DFT results

rock-salt LiCl [Fm-3m]; PBEsol; unit cell volume (Z = 4) 129.6 Å³
CsCl-type nickel monoaluminide; LAK; volume of the conventional unit cell (2 atoms) 24.07 Å³
CuAu-ordered Ga2PAs; RPBE+D3+SOC; volume of the conventional unit cell 87.69 Å³; number of formula units Z 1; volume per atom 21.92 Å³
PdAg2Cu3Sn2 [Pm]; PET-MAD-S 1.6 (machine-learned potential); unit cell volume 127.5 Å³; number of atoms in the cell 8
Pb3ZnSe4 [Pm-3m]; HISS; volume of the unit cell (Z = 1) 215.0 Å³
ordered Hf0.75Ti0.25C [I4/mmm]; BEEF-vdW; unit cell volume 192.5 Å³; number of atoms in the cell 16
TcNbB2 [Amm2]; r2SCAN; unit cell volume (8 atoms) 84.40 Å³; volume per atom 10.55 Å³
ScPtCd [Cmcm]; r2SCAN; volume of the unit cell (Z = 4) 226.3 Å³
rock-salt ZnTe [Fm-3m]; LDA; unit cell volume 178.6 Å³; number of formula units Z 4
PtIrO4 [Pmmm]; MACE-MPA-0 (machine-learned potential); conventional cell volume 134.4 Å³; number of formula units Z 2
Ru2VSi [P42/mmc]; PBEsol; cell volume V 203.4 Å³; number of formula units Z 4
SnGe12Si [R3m]; r2SCAN; cell volume (hexagonal axes) 985.5 Å³; number of formula units Z 3